Calculated properties

Crystal, Symmetry, Case, Method, Remark, Result
orthorhombic NaP, P2₁2₁2₁, "N_P, position 4a, x/a = 0.11, y/b = 0.56, z/c = 0.53", r2SCAN with HSE06 band edges, -, charge-state transition level (+1/0) referenced to the VBM 0.15 eV; charge-state transition level (+1/0) under the CBM 1.40 eV; charge-state transition level (0/-1) referenced to the VBM 1.36 eV; charge-state transition level (0/-1) under the CBM 0.19 eV
Y4CoAl, F-43m, -, r2SCAN meta-GGA, -, mean Y Bader volume 20.8 Å3; mean Co Bader volume 30.9 Å3; mean Al Bader volume 32.5 Å3
rhombohedral GaInO₃, R3̄, "Cl_O, Δμ at the growth limit of lowest defect ΔHf", r2SCAN with HSE06 band edges, further charges may be stable, "formation energy (charge 0, Fermi level at VBM) 2.60 eV"
monoclinic RhLa₄Te₂Se, P2/m, -, r2SCAN+rVV10, -, interband contribution to ε2 at 3 eV 8.1; interband contribution to ε2 at 5 eV 9.6
monoclinic U₂ScRb₃S₆, C2/m, -, HSE06 hybrid DFT, -, theoretical Eg^dir 0.66 eV
Cd3ZnTe4, I-42m, Ag on Zn's site, "the study of a defect (r2SCAN+rVV10, against HSE06's band edges)", -, "formation energy of the defect with the Fermi level at mid-gap, under growth conditions that favour it 0.26 eV; defect formation energy at mid-gap on the lowest-energy site under the most favorable growth conditions 0.26 eV"
cubic Zn₄TaZr, F4̄3m, -, r2SCAN meta-GGA, -, unscreened plasma energy of the conduction electrons 2.79 eV; lowest plasmon frequency 15.35 eV; −Re(ε)/Im(ε) at a wavelength of 633 nm 0.08; absorptance averaged over the solar spectrum in the opaque limit 44 %; VLT (10 nm film) 27 %; absorptive part ε2 of the interband dielectric function averaged from 800 to 2500 nm 41
hexagonal TaHfN₂, P6₃/mmc, NM calculation, r2SCAN meta-GGA, -, ΔEf -1.47 eV per atom
zinc-blende BeSe, -, "(111) plane strained biaxially by +2.4%, remaining dimensions unchanged", GFN1-xTB (tight binding), -, lowest zone-centre optic mode frequency (negative when imaginary) 513.3 cm⁻¹
tetragonal TiZr₂HfO₈, P4̄2m, ε_biax = +1% in the (100) plane, optPBE-vdW, -, mean atomic volume 11.2 Å3/atom
monoclinic CaAgSe₂O₆, C2/c, -, r2SCAN meta-GGA, -, EFG tensor eigenvalue Vzz for Se -34.8 ×10²¹ V/m²; ηQ(Se) 0.15
Ag2NiCr3Se8, R-3m, -, r2SCAN meta-GGA, -, Se 4p orbital occupancy per atom 4.6; barycentre of the filled part of the Se 4p band referenced to the Fermi energy -3.04 eV